MPB, on r2SCAN with the gap of HSE06 gives B<sub>22</sub>P<sub>3</sub>S<sub>4</sub> (P-3m1, no. 164) a shortest anomalous-dispersion wavelength λ<sub>min</sub> of a waveguide of 899 nm.